r2SCAN gives SrRh2GeP [I4mm] a germanium electric field gradient (Vzz) of -0.26 ×10²¹ V/m², a Ge quadrupolar asymmetry parameter ηQ of 0.00, an abs(CQ) for Ge of 1.23 MHz, a frequency of the uppermost Ge NQR line of 0.206 MHz, a phosphorus electric field gradient (Vzz) of -0.78 ×10²¹ V/m² and a P quadrupolar asymmetry parameter ηQ of 0.00.
r2SCAN+rVV10 predicts that C9H10N4S2 [P-1] has a C 2p orbital occupancy per atom of 2.7, an occupied C 2p band center relative to the valence band maximum of -5.58 eV, a H 1s orbital occupancy per atom of 0.6, an occupied H 1s band center relative to the valence band maximum of -6.83 eV, a N 2p orbital occupancy per atom of 3.6 and an occupied N 2p band center relative to the valence band maximum of -5.28 eV.
r2SCAN predicts that a (100) slab of ordered Fe3Ge0.5Si0.5 [#123] (outermost layer Fe3Ge, subsurface Fe3Si) has a work function of 4.68 eV.
r2SCAN+rVV10 gives Ti3CTe3 [#11] a cell volume per atom of 20.4 Å³/atom.